Simulation summary

## TlSe (I4/mmm)
r2SCAN, harmonic results
r2SCAN wavenumber of the lowest Γ-point optical phonon (negative when imaginary): 30 cm⁻¹
largest vibrational wavenumber at the Brillouin-zone centre (r2SCAN, LO shift omitted): 107 cm⁻¹
softest cell-doubling zone-boundary phonon in r2SCAN (imaginary frequencies given as negative): 24 cm⁻¹
r2SCAN most negative phonon frequency (0 if no imaginary modes): 0 cm⁻¹
upper limit of the r2SCAN phonon spectrum: 140 cm⁻¹
centre of gravity of the r²SCAN vibrational density of states: 76 cm⁻¹

## zinc-blende ZnTe(110) covered by α2-Ti3Al(10-10)
r2SCAN+rVV10 results
shortest film–substrate distance: 2.51 Å
dipole potential step across the interface: 0.0174 eV

## Ga4NP2Sb (P3m1)
r²SCAN results
softest optical mode frequency at q = 0 (negative if unstable): 47.34 cm⁻¹

## NaBeAs (P-6m2)
PBEsol results
softest optical mode frequency at q = 0 (negative if unstable): 123.7 cm⁻¹